Formula, Symmetry, Method, Remark, Result
yttrium palladium phosphide YPd4P2, Pnma, r²SCAN, -, volume of the conventional unit cell 457.8 Å³; number of atoms in the cell 28
Mg2GeO4, P-3m1, MACE-MPA-0 (machine-learned potential), -, volume of the conventional unit cell 159.4 Å³; number of formula units Z 2
Sc3Sb2Se, Immm, optB88-vdW, -, volume of the conventional unit cell 287.9 Å³; number of formula units Z 2
cesium scandium manganese chloride CsScMnCl6, P312, HSE, -, volume of the conventional unit cell (Z = 1) 295.9 Å³; volume per atom 32.88 Å³
platinum germanide Pt4Ge5, P21/m, r²SCAN, -, volume of the conventional unit cell (Z = 2) 313.9 Å³; volume per atom 17.44 Å³
NaF2H, R-3m, SevenNet-0 (machine-learned potential), -, volume of the conventional unit cell (hexagonal axes) 147.9 Å³; number of atoms in the cell 12
barium strontium tin sulfide Ba3Sr2SnS6, C2, SOGGA, -, volume of the conventional unit cell 685.1 Å³; number of atoms in the cell 24
Y-Zn-Ga-Al compound YZn2GaAl, Imm2, LDA, -, volume of the conventional unit cell (Z = 2) 170.5 Å³
Mg5S3Se2, I-4m2, GGA-PBEsol, -, volume of the conventional unit cell 478.8 Å³; number of formula units Z 2
niobium molybdenum carbide NbMoC2, P-62m, r²SCAN+rVV10, -, volume of the conventional unit cell (Z = 3) 130.6 Å³
tantalum silicide TaSi, Immm, MS2, -, volume of the conventional unit cell 129.4 Å³; number of formula units Z 4
potassium nickel fluoride KNiF5, P212121, r²SCAN, -, volume of the conventional unit cell (Z = 4) 378.3 Å³
barium strontium hafnium oxide Ba2SrHf2O7, I4/mmm, r²SCAN, -, volume of the conventional unit cell (24 atoms) 372.7 Å³
germane, I-43m, rev-vdW-DF2, doubtful: two programs disagree under rev-vdW-DF2, volume of the conventional unit cell (Z = 2) 150.5 Å³; volume per atom 15.05 Å³
niobium nitride, I41md, AM05, -, volume of the conventional unit cell (Z = 4) 85.28 Å³; volume per atom 10.66 Å³
Ba-Ca-Zn-Sn compound BaCaZn2Sn2, Imm2, r²SCAN, -, volume of the conventional unit cell (24 atoms) 689.6 Å³
scandium titanium nitride Sc2TiN3, I4/mmm, r²SCAN, -, volume of the conventional unit cell (12 atoms) 127.9 Å³; volume per atom 10.66 Å³
Ba2AlTaO6, Fm-3m, vdW-DF3-opt2, -, volume of the conventional unit cell (40 atoms) 511.2 Å³
magnesium scandium oxide MgSc2O, R3m, r²SCAN, -, "volume of the conventional unit cell (hexagonal axes, 12 atoms) 208.6 Å³; volume per atom 17.38 Å³"
manganese cobalt palladium germanide Mn2CoPdGe2, P-6m2, MACE-MPA-0 (machine-learned potential), -, volume of the conventional unit cell (Z = 1) 82.86 Å³; volume per atom 13.81 Å³
zinc blende hafnium nitride, -, GGA-PBEsol, -, volume of the conventional unit cell (8 atoms) 114.8 Å³
Zr-Mo-Pt compound Zr3MoPt2, P4/mmm, GGA-PBEsol, -, volume of the conventional unit cell (6 atoms) 108.1 Å³
scandium rhodium silicide ScRhSi, Pnma, GGA-PBE, -, volume of the conventional unit cell (Z = 4) 193.2 Å³
hafnium niobium oxide Hf3NbO8, Pmm2, GGA-PBE, -, volume of the conventional unit cell 133.6 Å³; number of formula units Z 1